OFR2 predicts that Hf2TiPt2NiAl3 (space group Amm2) has a cell volume V of 288.0 Å³ and a number of atoms in the cell of 18.
r²SCAN gives KNaTiO3 (space group I4mm) a unit cell volume (12 atoms) of 168.7 Å³.
SevenNet-l3i5 (machine-learned potential) predicts that ordered Hf0.75Zr0.25O2 (space group Amm2) has a unit cell volume of 273.3 Å³ and a number of atoms in the cell of 24.
HSE06 gives Al5Ga3Sb4As4 (space group Cm) a unit-cell volume of 850.8 Å³ and a number of formula units Z of 2.